Calculations on CsTlHgTe2 (P2/c) with r2SCAN+rVV10 yield a unit cell volume (10 atoms) of 388.3 Å³.
Calculations on ordered Sr0.5Ca0.5Si2 (I-4m2) with GGA-PBEsol yield a unit cell volume of 251.8 Å³, a number of atoms in the cell of 12 and a volume per atom of 20.98 Å³.
With r2SCAN meta-GGA, we obtain for BaB3C12N3H (P-6) a cell volume (Z = 1) of 199.0 Å³.
With r2SCAN+rVV10, we obtain for PdCu2Sb2 (P2_1/c) a unit cell volume (Z = 4) of 352.8 Å³.
With r2SCAN meta-GGA, we obtain for Fe4Al3Si (C2/m) a cell volume of 186.6 Å³ and a number of atoms in the cell of 16.
With SevenNet-l3i5 (machine-learned potential), we obtain for SrNi2Ga2 (P4/nmm) a conventional cell volume (Z = 2) of 182.5 Å³.
With SevenNet-l3i5 (machine-learned potential), we obtain for Al4P2AsSb (Pmm2) a unit cell volume of 189.2 Å³ and a number of formula units Z of 1.
With r2SCAN meta-GGA, we obtain for SrMgPd2 (R-3m) a unit cell volume (hexagonal axes, 12 atoms) of 278.2 Å³.
With r2SCAN+rVV10, we obtain for SrMnSn (P4/nmm) a cell volume V (Z = 2) of 165.6 Å³ and a volume per atom of 27.60 Å³.
With GGA-PBE, we obtain for Ti2AlC MAX phase a unit cell volume (8 atoms) of 111.9 Å³.
With HSE12s+SOC, we obtain for Ag4CaSb2 (R-3m) a volume of the conventional unit cell (hexagonal axes) of 478.5 Å³, a number of atoms in the cell of 21 and a volume per atom of 22.79 Å³.
Calculations on 3C-SiC (F-43m) with MEAM (force field) yield a unit cell volume (Z = 4) of 82.85 Å³.
With MACE-MPA-0 (machine-learned potential), we obtain for MgCdGa4O8 (F-43m) a volume of the conventional unit cell of 635.5 Å³, a number of formula units Z of 4 and a volume per atom of 11.35 Å³.
With r2SCAN meta-GGA, we obtain for FeVO4 (I4_1md) a volume of the unit cell of 238.6 Å³ and a number of formula units Z of 4.
With r2SCAN meta-GGA, we obtain for CsCuSe4 (P-1) a conventional cell volume of 378.1 Å³ and a number of atoms in the cell of 12.
With r2SCAN meta-GGA, we obtain for Sr2PaO4 (Pbam) a cell volume of 231.8 Å³ and a number of atoms in the cell of 14.
With r2SCAN meta-GGA, we obtain for RbBrF6 (R-3m) a unit-cell volume (hexagonal axes, Z = 3) of 389.1 Å³.
With r2SCAN meta-GGA, we obtain for Au2Zn (C2/m) a volume of the conventional unit cell (6 atoms) of 97.57 Å³ and a volume per atom of 16.26 Å³.
With MACE-MPA-0 (machine-learned potential), we obtain for Ga5NAs2Sb2 (R3m) a conventional cell volume (hexagonal axes) of 715.2 Å³ and a number of formula units Z of 3.
With GGA-PBE, we obtain for CeMgPt (P-62m) a unit cell volume of 201.6 Å³, a number of atoms in the cell of 9 and a volume per atom of 22.40 Å³.
With GGA-PBEsol, we obtain for Hf4NbMoC5N (P1) a volume of the conventional unit cell of 137.9 Å³ and a number of formula units Z of 1.
Calculations on TaIr7 (Fm-3m) with OFR2 yield a cell volume V (32 atoms) of 462.2 Å³.
With GGA-PBEsol, we obtain for Ba2Ga2Al2Se5S3 (P1) a volume of the unit cell of 376.0 Å³ and a number of atoms in the cell of 14.
Calculations on K2GdF5 (Pnma) with r2SCAN meta-GGA yield a conventional cell volume of 521.3 Å³ and a number of formula units Z of 4.
With r2SCAN meta-GGA, we obtain for Cd4SSe2Te (P3m1) a unit cell volume of 236.2 Å³ and a number of formula units Z of 1.
With r2SCAN meta-GGA, we obtain for NaPSe3 (C2/m) a cell volume of 535.2 Å³ and a number of formula units Z of 4.
With r2SCANh, we obtain for Mg5CdS2Se2Te2 (P1) a cell volume of 328.8 Å³ and a number of atoms in the cell of 12.
Calculations on NaTlIn2Cl4 (P2/m) with r2SCAN+rVV10 yield a unit cell volume (8 atoms) of 234.6 Å³.
With HSE06 hybrid DFT, we obtain for KMgZnBO3Cl2 (R3) a cell volume (hexagonal axes, Z = 3) of 577.6 Å³.
Calculations on Tl3PaTe4 (Cmmm) with r2SCAN+rVV10 yield a volume of the unit cell of 575.7 Å³ and a number of atoms in the cell of 16.
With r2SCAN+rVV10, we obtain for H3O2 (C2/c) a conventional cell volume (Z = 8) of 305.6 Å³.
With SevenNet-l3i5 (machine-learned potential), we obtain for L21 TaNi2Ga a conventional cell volume (16 atoms) of 214.0 Å³.